DFT results

According to DFT (r2SCAN), AlCu₄La in Cmmm has a unit cell volume (12 atoms) of 194.5 Å³.
At the DFT-LDA level, CuGdSrO₄ in I4mm shows a unit cell volume of 165.7 Å³ and a number of atoms in the cell of 14.
At the optB88-vdW level, L12 scandium trialuminide shows a unit cell volume of 69.26 Å³ and a number of atoms in the cell of 4.
According to DFT (r2SCAN), Ag₁₉Cu₂₁ in P1 has a unit cell volume of 573.2 Å³ and a number of atoms in the cell of 40.
According to PET-OMat-S+D3(BJ) (machine-learned potential), Al10As8BiP in P-4 has a unit cell volume of 465.6 Å³ and a number of atoms in the cell of 20.
According to DFT (r2SCAN), Mg5Pt6Tl in P4/mmm has a unit cell volume of 192.6 Å³, a number of formula units Z of 1 and a volume per atom of 16.05 Å³.
At the r²SCAN+U level, W₂Cl₆F in P4₂/mmc shows a unit cell volume of 472.5 Å³ and a number of atoms in the cell of 18.
At the r²SCAN+rVV10 level, Ag₂BaSiSe₂S₂ in C2 shows a unit cell volume of 387.7 Å³ and a number of formula units Z of 2.
At the PBEsol+D3(BJ) level, AlGaPSb in Pm shows a unit cell volume of 189.1 Å³ and a number of formula units Z of 2.
According to DFT-LDA, ordered Sc₀.₂Ga₀.₄Al₀.₄N in C2/m has a unit cell volume of 183.2 Å³ and a number of atoms in the cell of 20.
According to hybrid DFT (HSE06), Cu₃RhSc₄ in P4/mmm has a unit cell volume (Z = 1) of 137.5 Å³.
At the DFT (r2SCAN) level, Ni₂RaP₄ in Immm shows a unit cell volume of 251.9 Å³ and a number of atoms in the cell of 14.
At the r²SCAN+rVV10 level, Mg2In2Te5 in C2 shows a unit cell volume of 628.9 Å³ and a number of formula units Z of 2.
At the DFT (PBE) level, VTa₃O₁₀ in Pm shows a unit cell volume of 192.3 Å³ and a number of atoms in the cell of 14.
At the PET-OMat-S (machine-learned potential) level, MnPdP in P4/nmm shows a unit cell volume (Z = 2) of 79.45 Å³ and a volume per atom of 13.24 Å³.
At the hybrid DFT (HSE06) level, NiPtCo₂Fe₆ in P4mm shows a unit cell volume of 124.6 Å³, a number of atoms in the cell of 10 and a volume per atom of 12.46 Å³.
According to BEEF-vdW, Pt3Au2Ga2 in R-3m has a unit cell volume (hexagonal axes) of 366.2 Å³ and a number of formula units Z of 3.
At the r²SCANh level, SnCdK₂TeSeS₂ in P1 shows a unit cell volume of 233.8 Å³ and a number of formula units Z of 1.
At the DFT (PBEsol) level, Pb₅Be₂S₅Se₂ in Cm shows a unit cell volume of 707.5 Å³ and a number of formula units Z of 2.
According to SevenNet-l3i5 (machine-learned potential), Ti3Mn5Co3Zn in P3m1 has a unit cell volume of 148.8 Å³ and a number of atoms in the cell of 12.
According to DFT (PBEsol), VTi₂HfO₈ in Pm has a unit cell volume of 205.5 Å³ and a number of atoms in the cell of 12.
At the DFT (PBEsol) level, CrMo₂Nb₃C₆ in C2/m shows a unit cell volume (24 atoms) of 254.3 Å³.
According to DFT (PBEsol), Hf2Zr2N3 in R3m has a unit cell volume (hexagonal axes, Z = 3) of 278.1 Å³.
At the DFT (r2SCAN) level, AgTi₂ in I4/mmm shows a unit cell volume (6 atoms) of 102.7 Å³.
At the r²SCAN+U level, ZnNi₁₂O₁₆H₁₀F₄ in C2/m shows a unit cell volume of 739.6 Å³ and a number of formula units Z of 2.
At the DFT (r2SCAN) level, Mg2AuAlTe4 in I-42m shows a unit cell volume of 508.2 Å³ and a number of formula units Z of 2.
At the DFT (PBE) level, ordered Zr₀.₅Ti₀.₅O₂ in I-4m2 shows a unit cell volume (12 atoms) of 158.0 Å³.
At the DFT (r2SCAN) level, PbCaSr in P-62m shows a unit cell volume (Z = 3) of 323.0 Å³.
According to DFT (r2SCAN), CoTa in Cmcm has a unit cell volume of 113.6 Å³, a number of atoms in the cell of 8 and a volume per atom of 14.20 Å³.
According to DFT-LDA, boron phosphide in P6₃/mmc has a unit cell volume (Z = 2) of 39.70 Å³ and a volume per atom of 9.925 Å³.
According to DFT (r2SCAN), ZrCuSi2 in P4/nmm has a unit cell volume (8 atoms) of 123.8 Å³ and a volume per atom of 15.47 Å³.
According to DFT (PBEsol), Bi₂Mg₂Sr in I4/mmm has a unit cell volume (10 atoms) of 302.2 Å³.